With PBEsol+DMFT, we obtain for HfMoS₃Te (No. 156) (biaxially strained by -0.8% in the (0001) plane) an electronic heat capacity coefficient of 4.896 mJ/(mol K²). With PBEsol+DMFT, we obtain for TiW₃CN₃ (No. 38) an electronic heat capacity coefficient of 8.000 mJ/(mol K²).